AlVO3 (space group R3c), temperature: 600 | HSE06 (remark: without scattering by spins) | largest principal value of the lattice thermal conductivity tensor at 600 K (HSE06, phonon BTE): 7.55 W/m·K | mean phonon thermal conductivity κ_ph at 600 K for isotopically pure material (Boltzmann transport, HSE06): 7.50 W/m·K | a-axis lattice thermal conductivity at 600 K (BTE, HSE06): 7.55 W/m·K | lattice thermal conductivity along the b axis at 600 K from the Boltzmann transport equation with HSE06: 7.55 W/m·K | lattice thermal cond. κ_latt ∥ c (T = 600 K, HSE06, Boltzmann eq.): 7.40 W/m·K